crystal & space group & system & functional & result \\
\hline
LaPd$_{4}$In$_{2}$Al & R$\bar{3}$m, No. 166 & - & r²SCAN & unscreened plasma energy of free electrons 5.30 eV; least unscreened plasma energy over polarisations 3.74 eV; lowest plasmon 11.31 eV; plasmonic quality −ε1/ε2 at 633 nm 1.3; sunlight absorbed by an opaque piece 32 %; daylight through a 10 nm film 49 % \\
NiAsO$_{4}$·H$_{2}$O & C2/c, No. 15 & - & r²SCAN+U & mean electron effective mass 3.60 electron masses \\
Mg$_{5}$MnS$_{6}$ & C2/m, No. 12 & - & GGA-PBEsol & largest spin moment on one atom 4.328 μB \\
ZnGa4As4S & R3m & V on Zn's site & r²SCAN with HSE06 band edges & zero phonon line (electron capture at charge +1) 1.05 eV; relaxation energy (electron capture at charge +1) 0.28 eV; mean phonon energy (electron capture at charge +1) 28 meV; lower bound on the Huang Rhys factor (electron capture at charge +1) 10.2; classical barrier to nonradiative capture (electron capture at charge +1) 0.51 eV; emission peak if radiative (electron capture at charge +1) 0.76 eV \\